| Compound | Space group | Functional | Result |
|---|---|---|---|
| Mo4AlGeC2 | P-6m2 | r²SCAN | V$_{zz}$ at the Al nucleus -4.22 ×10²¹ V/m²; EFG asymmetry parameter η at the Al site 0.00; abs(C$_Q$) for Al 15.0 MHz; highest Al NQR frequency 4.49 MHz; V$_{zz}$ at the Ge nucleus -14.6 ×10²¹ V/m²; EFG asymmetry parameter η at the Ge site 0.00 |
| monoclinic Ba2 S2 Si1 Te2 | P2$_1$/m, monoclinic | r2SCAN+rVV10 | V$_{zz}$ at the Si nucleus 1.20 ×10²¹ V/m²; EFG asymmetry parameter η at the Si site 0.70; V$_{zz}$ at the S nucleus 9.78 ×10²¹ V/m²; EFG asymmetry parameter η at the S site 0.05; abs(C$_Q$) for S 16.4 MHz; highest S NQR frequency 8.21 MHz |
| Ce7BBr12 | R-3 | r2SCAN+U | V$_{zz}$ at the B nucleus 0.018 ×10²¹ V/m²; EFG asymmetry parameter η at the B site 0.12; abs(C$_Q$) for B 0.018 MHz; highest B NQR frequency 0.009 MHz |
| rhombohedral Ag1 Au6 | R$\bar{3}$, rhombohedral | r²SCAN | V$_{zz}$ at the Ag nucleus 2.52 ×10²¹ V/m²; EFG asymmetry parameter η at the Ag site 0.00 |